| Formula | Space group | System | Functional | Wave-like tunneling fraction of the lattice thermal conductivity at 300 K from the Boltzmann transport equation in r2SCAN with the mass of one element altered [%] | Four-phonon contribution to the total scattering rate of heat-carrying phonons at 300 K with one element's mass modified (BTE, r2SCAN) [%] | Mean free path above which phonons carry half of the heat at 300 K (Boltzmann transport equation, r²SCAN, altered mass for one element) [nm] | a-axis lattice thermal conductivity κ_lat at 300 K with mass substitution on one element (r2SCAN, phonon BTE) [W/(m·K)] | b-direction κ_ph at 300 K from the Peierls–Boltzmann equation at the r²SCAN level, with one element assigned a different atomic mass [W/(m·K)] | κ_L along c at 300 K (r2SCAN BTE, mass of one atomic species changed) [W/(m·K)] |
|---|---|---|---|---|---|---|---|---|---|
| AlSe | R3m, #160 | temperature: 300, grain: 20, mass of: Al, mass: 171.7 | Boltzmann equation in r²SCAN+rVV10, with Al's mass set to 171.7 | 0.17 | 15.3 | 130.9 | 21.33 | 21.33 | 1.43 |